First-principles data

Q: What does r2SCAN give for Sb2 Sc1 Y2 [P4/mbm, tetragonal]?
A: The Curie point T_c is 98 K, the magnetic ordering temperature in the mean-field approximation is 141 K, the Weiss constant θ is 136 K and the magnon bandwidth is 436 meV.